| Compound | Space group | Case | Method | Result |
|---|---|---|---|---|
| V₆Mo | P1̄ | - | PBEsol+DMFT | Sommerfeld coefficient 32.592 mJ/(mol K²) |
| TiNiIn | P6₃/mmc | - | DFT (r2SCAN) | formation energy relative to the convex hull 96 meV atom⁻¹; E_coh 4.20 eV per atom; total DOS at the Fermi energy 0.55 per eV per atom; band-structure Sommerfeld coefficient γ_band 3.90 mJ/(mol K²); calculated density 7.84 g/cm^3 |
| Hf3Nb3Ru4Ir2 | P4/mmm | - | PBEsol+DMFT | Sommerfeld coefficient 38.23 mJ/(mol K²) |
| ZrTiVS₆ | P3m1 | with the lattice vectors of ZrTiSnS₆ | PBEsol+DMFT | Sommerfeld coefficient 61.182 mJ/(mol K²) |
| Re2MoS4Se2 | P-6m2 | - | PBEsol+DMFT | Sommerfeld coefficient 15.561 mJ/(mol K²) |
| SrNi₆Zn₆ | Immm | - | DFT (r2SCAN) | formation energy relative to the convex hull 66 meV atom⁻¹; E_coh 3.14 eV per atom; total DOS at the Fermi energy 0.50 per eV per atom; band-structure Sommerfeld coefficient γ_band 15.3 mJ/(mol K²); calculated density 7.83 g/cm^3 |
| MnAl12 | Im-3 | - | DFT (r2SCAN) | heat capacity at constant volume (50 K) 32 J/(mol K); heat capacity at constant volume (100 K) 136 J/(mol K); heat capacity at constant volume (200 K) 251 J/(mol K); heat capacity at constant volume (298 K) 287 J/(mol K); heat capacity at constant volume (600 K) 315 J/(mol K); heat capacity at constant volume (1000 K) 321 J/(mol K) |
| Zr₄Pt₂NiPd | Pm | -0.8% isotropic strain within the (001) plane | PBEsol+DMFT | Sommerfeld coefficient 14.944 mJ/(mol K²) |